DFT results

Crystal, Symmetry, Functional, Result
Cu2KAs, I41/amd, r2SCAN+rVV10, unit-cell volume (16 atoms) 394.6 Å³; volume per atom 24.66 Å³
Ca2SrSb2, P-3m1, GGA-PBEsol, unit-cell volume (5 atoms) 175.2 Å³
fluorite-type PtSn2, Fm-3m, PET-OMAD-S (machine-learned potential), cell volume (12 atoms) 268.2 Å³
ZnO, P63/mmc, DFT-LDA, cell volume 50.72 Å³; number of formula units Z 2
Zn2CuNb, P4/mmm, r2SCAN-L, unit cell volume (4 atoms) 57.47 Å³
Ag2SmGe2, I4/mmm, MACE-MPA-0 (machine-learned potential), unit-cell volume (10 atoms) 203.9 Å³; volume per atom 20.39 Å³
SiGe, P3m1, r2SCAN+rVV10, unit cell volume (8 atoms) 169.2 Å³
diaspore (AlO(OH)), Pnma, HSEsol, unit-cell volume 114.7 Å³; number of formula units Z 4; volume per atom 7.170 Å³